Simulation summary

tetragonal Hf₂Au [I4/mmm] by MS2 => volume of the conventional unit cell (Z = 2) 118.4 Å³
monoclinic C₁₃H₁₈O₆ [C2] by r2SCAN+rVV10 => volume of the unit cell 1258 Å³, number of formula units Z 4, volume per atom 8.500 Å³
CuPt-ordered GaAlAs₂ by vdW-DF3-opt2 => unit cell volume (hexagonal axes) 278.8 Å³, number of atoms in the cell 12
hexagonal TiMo₂ [P6₃/mmc] by HSE06 hybrid DFT => volume of the conventional unit cell (12 atoms) 198.6 Å³, volume per atom 16.55 Å³
orthorhombic ZrVW [Imma] by HSE06 hybrid DFT => unit cell volume 207.3 Å³, number of atoms in the cell 12
hexagonal K₄Cu₆O₅ [P-62c] by r2SCAN+U => volume of the conventional unit cell 509.7 Å³, number of formula units Z 2
Ba4SbI5 [C2/m] by DFT (PBEsol) => unit cell volume 971.9 Å³, number of formula units Z 2
rutile-type tungsten dioxide by DFT (PBE) => unit cell volume 66.71 Å³, number of atoms in the cell 6
trigonal Pt₂In₃ [P3m1] by r2SCAN meta-GGA => conventional cell volume 302.9 Å³, number of formula units Z 3
In32Sn8GeS31 [P1] by HSEsol => conventional cell volume (72 atoms) 1883 Å³
monoclinic Al₄GaP₃As₂ [Cm] by DFT (PBEsol) => unit cell volume (20 atoms) 426.6 Å³
trigonal NaIrS₂ [P-3m1] by DFT (PBEsol) => unit cell volume (Z = 1) 71.29 Å³
triclinic RbBa₁₆V₇I₄₈ [P-1] by r2SCAN+U+rVV10 => unit-cell volume (72 atoms) 2881 Å³
wolframite-type ScTaO4 [P2/c] by r2SCAN meta-GGA => volume of the conventional unit cell 139.7 Å³, number of formula units Z 2, volume per atom 11.64 Å³
AuAlS2 [R-3m] by r2SCAN meta-GGA => volume of the conventional unit cell (hexagonal axes, Z = 3) 232.6 Å³
rhombohedral Pt₃Cu₂ [R-3m] by PET-OMAD-S (machine-learned potential) => conventional cell volume (hexagonal axes, 15 atoms) 205.7 Å³
rhombohedral GaAlNP [R3m] by DFT (PBEsol) => unit cell volume (hexagonal axes, 12 atoms) 180.8 Å³
trigonal Be₅Sb₂Br₄ [P31m] by r2SCAN+rVV10 => unit-cell volume 253.0 Å³, number of atoms in the cell 11
rhombohedral Ni₄Mn₄Ti₇TaO₂₄ [R3] by r2SCAN meta-GGA => unit cell volume (hexagonal axes) 1261 Å³, number of atoms in the cell 120
monoclinic Hf₅TiMo₂N₈ [P2/m] by PET-OMat-S (machine-learned potential) => unit cell volume 177.1 Å³, number of formula units Z 1
orthorhombic In₄PAs₃ [Pmn2₁] by r2SCAN meta-GGA => volume of the unit cell (16 atoms) 444.4 Å³
YNiRuIrPdZn [Cm] by r2SCAN meta-GGA => volume of the conventional unit cell (156 atoms) 2391 Å³, volume per atom 15.33 Å³
rhombohedral CoPt₂Cu [R3m] by PET-OMat-S (machine-learned potential) => unit cell volume (hexagonal axes) 165.7 Å³, number of atoms in the cell 12
tetragonal TiGeO₄ [I-4] by optB86b-vdW => unit cell volume (12 atoms) 230.1 Å³